{"formula": "CdF3Tl", "sg": "Pm-3m, No. 221", "xc": "rev-vdW-DF2", "cell volume V [Å³]": 87.35, "number of formula units Z": 1}